First-principles data

Formula & Symmetry & Theory & Result \\
\hline
intermetallic Pd$_{7}$Cd & Fm-3m, no. 225 & vdW-DF3-opt1 & unit-cell volume (Z = 4) 487.0 Å³ \\
HfTiN$_{2}$ (hafnium titanium nitride) & P-6m2, no. 187 & r2SCAN meta-GGA & unit-cell volume 42.26 Å³; number of atoms in the cell 4 \\
Ge$_{2}$Sb$_{2}$O$_{5}$ & P-3m1, no. 164 & rev-vdW-DF2 & unit-cell volume (9 atoms) 132.8 Å³ \\
Sr2Pt2Sn & C2/c & r2SCAN meta-GGA & unit-cell volume (Z = 4) 501.4 Å³; volume per atom 25.07 Å³ \\